DFT results

r2SCAN+rVV10 gives Ba2RhAuAs2 (space group P-6m2) a log moment slope with log volume of 0.47 and a hydrostatic bulk modulus of 66.4 GPa. DFT-r2SCAN gives tetragonal ZnCo (space group P4/mmm) a log moment slope with log volume of 0.74 and a hydrostatic bulk modulus of 152 GPa.